r2SCAN predicts that RuVZr (Imma) has an energy above the convex hull of 55 meV/atom, an E<sub>coh</sub> of 5.99 eV atom⁻¹, a DOS at the Fermi level of 0.76 per eV per atom, a bare Sommerfeld coefficient of 5.37 mJ/(mol K²) and a D<sub>calc</sub> of 8.25 g cm⁻³. r2SCAN predicts that HfVInC (P63mc) has an energy above the convex hull of 68 meV/atom, an E<sub>coh</sub> of 5.83 eV atom⁻¹, a DOS at the Fermi level of 0.42 per eV per atom, a bare Sommerfeld coefficient of 4.00 mJ/(mol K²), a D<sub>calc</sub> of 9.53 g cm⁻³ and a formation energy with SOC of -0.572 eV atom⁻¹. r2SCAN gives ScSi<sub>2</sub>Zr (Amm2) an energy above the convex hull of 11 meV/atom, an E<sub>coh</sub> of 5.68 eV atom⁻¹, a DOS at the Fermi level of 0.38 per eV per atom, a bare Sommerfeld coefficient of 3.60 mJ/(mol K²) and a D<sub>calc</sub> of 4.48 g cm⁻³. r2SCAN gives GaPd<sub>7</sub> (Fm-3m) an energy above the convex hull of 25 meV/atom, an E<sub>coh</sub> of 4.18 eV atom⁻¹, a DOS at the Fermi level of 1.35 per eV per atom, a bare Sommerfeld coefficient of 25.44 mJ/(mol K²) and a D<sub>calc</sub> of 11.46 g cm⁻³. r²SCAN+rVV10 predicts that Ba<sub>2</sub>Bi<sub>4</sub>Mg<sub>2</sub>Y (C2/m) has an energy above the convex hull of 14 meV/atom, an E<sub>coh</sub> of 3.44 eV atom⁻¹, a DOS at the Fermi level of 0.12 per eV per atom, a bare Sommerfeld coefficient of 2.52 mJ/(mol K²), a D<sub>calc</sub> of 6.86 g cm⁻³ and a formation energy with SOC of -0.911 eV atom⁻¹. r²SCAN+rVV10 predicts that Bi<sub>2</sub>Mg<sub>2</sub>Zn (P3m1) has an energy above the convex hull of 49 meV/atom, an E<sub>coh</sub> of 2.24 eV atom⁻¹, a DOS at the Fermi level of 0.10 per eV per atom, a bare Sommerfeld coefficient of 1.25 mJ/(mol K²), a D<sub>calc</sub> of 6.76 g cm⁻³ and a formation energy with SOC of -0.141 eV atom⁻¹. r2SCAN gives BaPdSr (Imma) an energy above the convex hull of 30 meV/atom, an E<sub>coh</sub> of 3.07 eV atom⁻¹, a DOS at the Fermi level of 0.57 per eV per atom, a bare Sommerfeld coefficient of 4.02 mJ/(mol K²) and a D<sub>calc</sub> of 4.29 g cm⁻³. r2SCAN predicts that GeY (Cmcm) has an energy above the convex hull of 28 meV/atom, an E<sub>coh</sub> of 4.95 eV atom⁻¹, a DOS at the Fermi level of 0.46 per eV per atom, a bare Sommerfeld coefficient of 2.16 mJ/(mol K²) and a D<sub>calc</sub> of 5.87 g cm⁻³. r2SCAN gives La2RhPd3Sb4 (P-4m2) an energy above the convex hull of 46 meV/atom, an E<sub>coh</sub> of 4.50 eV atom⁻¹, a DOS at the Fermi level of 0.41 per eV per atom, a bare Sommerfeld coefficient of 9.7 mJ/(mol K²), a D<sub>calc</sub> of 8.67 g cm⁻³ and a formation energy with SOC of -0.921 eV atom⁻¹. r2SCAN predicts that AgBa<sub>4</sub>Pt (P4/mmm) has an energy above the convex hull of 71 meV/atom, an E<sub>coh</sub> of 3.19 eV atom⁻¹, a DOS at the Fermi level of 0.68 per eV per atom, a bare Sommerfeld coefficient of 9.54 mJ/(mol K²), a D<sub>calc</sub> of 5.82 g cm⁻³ and a formation energy with SOC of -0.384 eV atom⁻¹. r2SCAN gives ordered Ba<sub>0.5</sub>Ca<sub>0.5</sub>Au (P6<sub>3</sub>/mmc) an energy above the convex hull of 77 meV/atom, an E<sub>coh</sub> of 3.49 eV atom⁻¹, a DOS at the Fermi level of 0.40 per eV per atom, a bare Sommerfeld coefficient of 1.88 mJ/(mol K²), a D<sub>calc</sub> of 7.86 g cm⁻³ and a formation energy with SOC of -0.735 eV atom⁻¹. r2SCAN gives Al<sub>3</sub>Au<sub>5</sub>Y<sub>2</sub> (Cmc2<sub>1</sub>) an energy above the convex hull of 59 meV/atom, an E<sub>coh</sub> of 4.32 eV atom⁻¹, a DOS at the Fermi level of 0.41 per eV per atom, a bare Sommerfeld coefficient of 9.6 mJ/(mol K²), a D<sub>calc</sub> of 10.76 g cm⁻³ and a formation energy with SOC of -0.735 eV atom⁻¹. r2SCAN predicts that PdTiZn (I4mm) has an energy above the convex hull of 28 meV/atom, an E<sub>coh</sub> of 3.91 eV atom⁻¹, a DOS at the Fermi level of 0.46 per eV per atom, a bare Sommerfeld coefficient of 3.21 mJ/(mol K²) and a D<sub>calc</sub> of 8.15 g cm⁻³. r2SCAN gives Ti2Ta4Nb (P-1) an energy above the convex hull of 44 meV/atom, an E<sub>coh</sub> of 6.77 eV atom⁻¹, a DOS at the Fermi level of 1.29 per eV per atom, a bare Sommerfeld coefficient of 21.28 mJ/(mol K²), a D<sub>calc</sub> of 12.17 g cm⁻³ and a formation energy with SOC of 0.035 eV atom⁻¹. r2SCAN predicts that Ir<sub>2</sub>La<sub>5</sub>Rh (Cmcm) has an energy above the convex hull of 69 meV/atom, an E<sub>coh</sub> of 5.57 eV atom⁻¹, a DOS at the Fermi level of 0.63 per eV per atom, a bare Sommerfeld coefficient of 11.92 mJ/(mol K²), a D<sub>calc</sub> of 7.29 g cm⁻³ and a formation energy with SOC of -0.623 eV atom⁻¹. r2SCAN gives AlPt<sub>2</sub>SiSr (P4/nmm) an energy above the convex hull of 68 meV/atom, an E<sub>coh</sub> of 5.32 eV atom⁻¹, a DOS at the Fermi level of 0.54 per eV per atom, a bare Sommerfeld coefficient of 6.35 mJ/(mol K²), a D<sub>calc</sub> of 9.33 g cm⁻³ and a formation energy with SOC of -1.016 eV atom⁻¹. r2SCAN predicts that MgAg3 (I4/mmm) has an energy above the convex hull of 0.0 meV/atom, an E<sub>coh</sub> of 2.71 eV atom⁻¹, a DOS at the Fermi level of 0.27 per eV per atom, a bare Sommerfeld coefficient of 2.56 mJ/(mol K²) and a D<sub>calc</sub> of 8.28 g cm⁻³. r2SCAN predicts that AlBaCa<sub>2</sub> (P4mm) has an energy above the convex hull of 75 meV/atom, an E<sub>coh</sub> of 2.53 eV atom⁻¹, a DOS at the Fermi level of 0.64 per eV per atom, a bare Sommerfeld coefficient of 6.04 mJ/(mol K²) and a D<sub>calc</sub> of 2.60 g cm⁻³. r2SCAN gives CoFe<sub>3</sub> (Immm) an energy above the convex hull of 2 meV/atom, an E<sub>coh</sub> of 4.81 eV atom⁻¹, a DOS at the Fermi level of 0.34 per eV per atom, a bare Sommerfeld coefficient of 3.16 mJ/(mol K²) and a D<sub>calc</sub> of 8.17 g cm⁻³. r2SCAN gives Pt<sub>4</sub>Ti<sub>2</sub>Zn<sub>3</sub> (C2/m) an energy above the convex hull of 36 meV/atom, an E<sub>coh</sub> of 4.84 eV atom⁻¹, a DOS at the Fermi level of 0.39 per eV per atom, a bare Sommerfeld coefficient of 8.28 mJ/(mol K²), a D<sub>calc</sub> of 13.48 g cm⁻³ and a formation energy with SOC of -0.770 eV atom⁻¹. r2SCAN predicts that FeGeTi (Pnma) has an energy above the convex hull of 0.0 meV/atom, an E<sub>coh</sub> of 4.92 eV atom⁻¹, a DOS at the Fermi level of 0.25 per eV per atom, a bare Sommerfeld coefficient of 1.77 mJ/(mol K²) and a D<sub>calc</sub> of 6.83 g cm⁻³. r2SCAN gives Sr2CuAu4Zn3 (P-4m2) an energy above the convex hull of 43 meV/atom, an E<sub>coh</sub> of 3.06 eV atom⁻¹, a DOS at the Fermi level of 0.43 per eV per atom, a bare Sommerfeld coefficient of 10.2 mJ/(mol K²), a D<sub>calc</sub> of 9.69 g cm⁻³ and a formation energy with SOC of -0.507 eV atom⁻¹. r2SCAN gives AlTa (P2<sub>1</sub>/m) an energy above the convex hull of 53 meV/atom, an E<sub>coh</sub> of 6.05 eV atom⁻¹, a DOS at the Fermi level of 0.46 per eV per atom, a bare Sommerfeld coefficient of 2.18 mJ/(mol K²), a D<sub>calc</sub> of 10.42 g cm⁻³ and a formation energy with SOC of -0.280 eV atom⁻¹. In the lab, AlTa (phase not stated) shows a formation enthalpy of -19.2 kcal/mol, or -0.416 eV/atom (298 K). r2SCAN predicts that Hf<sub>6</sub>PdRh<sub>5</sub> (Immm) has an energy above the convex hull of 69 meV/atom, an E<sub>coh</sub> of 6.62 eV atom⁻¹, a DOS at the Fermi level of 0.65 per eV per atom, a bare Sommerfeld coefficient of 18.5 mJ/(mol K²), a D<sub>calc</sub> of 13.45 g cm⁻³ and a formation energy with SOC of -0.839 eV atom⁻¹. r2SCAN gives Ba<sub>2</sub>CrN<sub>3</sub> (Cmcm) an energy above the convex hull of 97 meV/atom, an E<sub>coh</sub> of 4.60 eV atom⁻¹, a DOS at the Fermi level of 0.31 per eV per atom, a bare Sommerfeld coefficient of 4.44 mJ/(mol K²) and a D<sub>calc</sub> of 5.49 g cm⁻³. r2SCAN gives Ta3FeRu2 (Cmmm) an energy above the convex hull of 20 meV/atom, an E<sub>coh</sub> of 7.16 eV atom⁻¹, a DOS at the Fermi level of 0.47 per eV per atom, a bare Sommerfeld coefficient of 6.72 mJ/(mol K²), a D<sub>calc</sub> of 14.43 g cm⁻³ and a formation energy with SOC of -0.313 eV atom⁻¹. r2SCAN gives Al<sub>5</sub>Ba<sub>6</sub>N (R-3c) an energy above the convex hull of 44 meV/atom, an E<sub>coh</sub> of 3.32 eV atom⁻¹, a DOS at the Fermi level of 0.53 per eV per atom, a bare Sommerfeld coefficient of 14.9 mJ/(mol K²) and a D<sub>calc</sub> of 4.02 g cm⁻³. r2SCAN predicts that Mo<sub>6</sub>TaV (P4/mmm) has an energy above the convex hull of 23 meV/atom, an E<sub>coh</sub> of 5.90 eV atom⁻¹, a DOS at the Fermi level of 0.48 per eV per atom, a bare Sommerfeld coefficient of 9.04 mJ/(mol K²), a D<sub>calc</sub> of 10.76 g cm⁻³ and a formation energy with SOC of -0.104 eV atom⁻¹. r2SCAN gives As<sub>4</sub>Zr<sub>7</sub> (C2/m) an energy above the convex hull of 0.0 meV/atom, an E<sub>coh</sub> of 5.79 eV atom⁻¹, a DOS at the Fermi level of 0.61 per eV per atom, a bare Sommerfeld coefficient of 15.7 mJ/(mol K²) and a D<sub>calc</sub> of 7.08 g cm⁻³. r2SCAN predicts that CuRu<sub>2</sub>Sc<sub>3</sub> (P4/mmm) has an energy above the convex hull of 2 meV/atom, an E<sub>coh</sub> of 5.29 eV atom⁻¹, a DOS at the Fermi level of 0.53 per eV per atom, a bare Sommerfeld coefficient of 7.44 mJ/(mol K²) and a D<sub>calc</sub> of 6.70 g cm⁻³. r2SCAN gives CaIrLa<sub>2</sub>Y (P4/mmm) an energy above the convex hull of 77 meV/atom, an E<sub>coh</sub> of 4.61 eV atom⁻¹, a DOS at the Fermi level of 1.33 per eV per atom, a bare Sommerfeld coefficient of 15.65 mJ/(mol K²), a D<sub>calc</sub> of 5.50 g cm⁻³ and a formation energy with SOC of -0.359 eV atom⁻¹. r2SCAN predicts that Ga<sub>16</sub>Os<sub>7</sub>Zr<sub>6</sub> (Fm-3m) has an energy above the convex hull of 103 meV/atom, an E<sub>coh</sub> of 5.10 eV atom⁻¹, a DOS at the Fermi level of 0.41 per eV per atom, a bare Sommerfeld coefficient of 27.8 mJ/(mol K²), a D<sub>calc</sub> of 10.54 g cm⁻³ and a formation energy with SOC of -0.391 eV atom⁻¹.